HfO2 (Pca21), Sr on Hf's site next to Ti on Hf's site / PBE0 (remark: the host may rearrange around Sr_Hf–Ti_Hf(0)) / pairing energy for (Sr_Hf-Ti_Hf)^0 formed from Sr_Hf^0 + Ti_Hf^0 (isolated defects minus complex) 0.74 eV
GaN, B-for-Ga substitution paired with a Si-for-Ga substitution / HSE06 / pairing energy for p-type limit, E_F = E_v (isolated defects minus complex) -0.12 eV / pairing energy for E_F = E_v + E_g/2 (isolated defects minus complex) -0.07 eV / pairing energy for n-type limit, E_F = E_c (isolated defects minus complex) -0.07 eV / pairing energy for neutral pair from neutral constituents (isolated defects minus complex) -0.07 eV